tetragonal calcium platinum oxide CaPt2O4 [P4_2/mmc] | r2SCAN (remark: the magnetic order is undecided) | Fermi-level spin polarization magnitude 26 % | energy gain of the FM state over the most stable alternative spin configuration 2 meV per magnetic atom
hexagonal Sc2Al intermetallic [P6_3/mmc] | r2SCAN (remark: the magnetic order is undecided) | Fermi-level spin polarization magnitude 54 % | energy gain of the FM state over the most stable alternative spin configuration 2 meV per magnetic atom
tetragonal lanthanum technetium silicide LaTc2Si2 [I4/mmm] | r2SCAN (remark: the magnetic order is undecided) | Fermi-level spin polarization magnitude 8 %
rhombohedral tin niobium selenide SnNb2Se4 [R-3m] | r2SCAN+rVV10 (remark: the magnetic order is undecided) | Fermi-level spin polarization magnitude 30 %